Calculated properties

Crystal; Symmetry; Method; Result
Ge1 Pb1 Se2; No. 123; DFT (LDA); cell volume (Z = 1) 97.31 Å³
Hg3 Mg1 Te4; No. 215; SG4; "cell volume 273.8 Å³; number of formula units Z 1"
B4 Ni1; No. 166; SG4; "cell volume (hexagonal axes) 107.5 Å³; number of formula units Z 3"
Ca4Mn3PtO12; P21/c; r²SCAN+U; cell volume (40 atoms) 427.6 Å³
Co2 K1 Sb2; No. 139; r²SCAN+rVV10; cell volume (Z = 2) 234.3 Å³
NbMo3WAl; Cm; PET-OMat-S (machine-learned potential); cell volume (12 atoms) 194.3 Å³
hcp Ni; P63/mmc; DFT (LDA); "cell volume (2 atoms) 20.19 Å³; volume per atom 10.09 Å³"
N2 S1 Sc8 Se3 Si2; No. 12; PET-OMAD-S (machine-learned potential); cell volume (32 atoms) 550.0 Å³
Ba(BrO3)2·H2O; No. 15; DFT-r2SCAN; cell volume (48 atoms) 691.7 Å³
Cu2InAlSeS3; P1; HISS; "cell volume 165.0 Å³; number of formula units Z 1; volume per atom 20.62 Å³"
MgB2O4; P21/c; DFT-r2SCAN; cell volume (Z = 2) 127.0 Å³
BaZrO3; I4/mcm; SevenNet-l3i5+D3(BJ) (machine-learned potential); "cell volume 302.6 Å³; number of atoms in the cell 20"